Computed values

When Rb2HfBr4I2 (C2/m) (-2.4% uniaxial strain along [010]) is calculated with HISS, the theoretical lowest direct bandgap is 4.356 eV.
We ran HSE06+D3 on ZrSnBr8 (#3) and found that its theoretical lowest direct bandgap is 2.850 eV.
We ran EV93 on LiMgBN2 (#119) and found that its theoretical lowest direct bandgap is 4.367 eV.
We ran DFT-HSE06 on ordered LiSn0.5Ge0.5Br3 (#146) and found that its theoretical lowest direct bandgap is 3.281 eV.